## MnAu5Ag4 [P2/m]
PET-OMat-S (machine-learned potential) results
remark: not the ground state
unit-cell volume (10 atoms): 176.2 Å³

## Cu2Pd5La4 [P2/m]
r²SCAN results
unit-cell volume: 244.0 Å³
number of formula units Z: 1
volume per atom: 22.18 Å³

## TaNbSi2 [Amm2]
GGA-PBE results
unit-cell volume: 128.6 Å³
number of formula units Z: 2
volume per atom: 16.08 Å³

## Hf2SrCaO6 [Pmm2]
MACE-MPA-0 (machine-learned potential) results
unit-cell volume (10 atoms): 141.9 Å³
volume per atom: 14.19 Å³

## zincblende ZrC
PET-MAD-S 1.6 (machine-learned potential) results
unit-cell volume: 131.5 Å³
number of atoms in the cell: 8
volume per atom: 16.44 Å³

## BiCs6SbTe6 [R3m]
HSE results
unit-cell volume (hexagonal axes): 2105 Å³
number of atoms in the cell: 42

## zincblende InAs [F-43m]
r²SCAN results
unit-cell volume: 228.1 Å³
number of formula units Z: 4
volume per atom: 28.51 Å³

## Co4PtFe3 [P4/mmm]
GGA-PBEsol results
unit-cell volume (8 atoms): 91.70 Å³

## B2 RuZr
GGA-PBEsol results
unit-cell volume: 33.75 Å³
number of atoms in the cell: 2

## AlBeLiO3 [R3m]
r²SCAN results
unit-cell volume (hexagonal axes): 137.5 Å³
number of atoms in the cell: 18
volume per atom: 7.640 Å³

## CsErSe2 [R-3m]
HSEsol results
unit-cell volume (hexagonal axes, 12 atoms): 368.3 Å³
volume per atom: 30.69 Å³

## Sn4Pt3PdTi4 [P-43m]
rSCAN results
unit-cell volume: 236.1 Å³
number of formula units Z: 1